Calculated properties

r2SCAN+rVV10 predicts that CuAsS (R-3m) has a states at the Fermi level per eV per atom of its element (Cu 3d) of 0.67, a states at the Fermi level per eV per atom of its element (As 4s) of 0.043, a states at the Fermi level per eV per atom of its element (As 4p) of 0.19 and a states at the Fermi level per eV per atom of its element (S 3p) of 1.01. r²SCAN gives Cu4Se (P-421c) (remark: doubtful: it includes the strain energy of another functional's geometry) a formation energy of 0.2 eV/atom. r2SCAN+rVV10 predicts that Sb2 Sc1 Y1 (R-3m) has a reflectance (450 nm) of 41 %, a reflectance (550 nm) of 42 %, a reflectance (633 nm) of 42 % and a reflectance (650 nm) of 42 %. r²SCAN predicts that Al2 Na2 S6 Zr1 (C2/m) has a formation energy of -1.5 eV/atom. r²SCAN predicts that In2 Mg1 Zr9 (P4/mmm) has a field gradient Vzz (Mg) of -0.04 ×10²¹ V/m², a field gradient Vzz (In) of 0.42 ×10²¹ V/m², a field gradient's asymmetry (In) of 0.00, a quadrupole coupling size (In) of 7.82 MHz and a highest NQR line (In) of 1.30 MHz. r²SCAN predicts that Bi2 Nb4 Si1 (I4/mcm) has a unscreened plasma energy of free electrons of 3.12 eV, a least unscreened plasma energy over polarisations of 2.57 eV, a lowest plasmon of 19.06 eV, a sunlight absorbed by an opaque piece of 46 %, a daylight through a 10 nm film of 20 % and a width of hyperbolic range of 0.00 eV. r²SCAN predicts that Hf4RhPd (Cmmm) has a plasma frequency of 4.39 eV, a rms Fermi velocity of 4.85 ×10⁵ m/s, a resistivity times mean free path of 13.0 ×10⁻¹⁶ Ω m², a lowest plasma frequency of 4.19 eV, a highest plasma frequency of 4.53 eV and a resistivity times mean free path along best axis of 13.0 ×10⁻¹⁶ Ω m². MS0 gives Ba1 Ca1 O6 Os1 (P3) a volume of 13 Å³/atom.